Simulation summary

Crystal; Space group; Theory; Remark; Mean spins with what they induce (V) [μB]; Mean spins with what they induce (Cr) [μB]
tetragonal CrPdV; P4/nmm; r2SCAN meta-GGA; The state that began with all its spins parallel has lost its moments, and lies 98 meV per spin above this order in r2SCAN, which is far less than parallel spins do in the model. So its spins don't follow the model, and none of these values can be relied on; 1.47; 2.39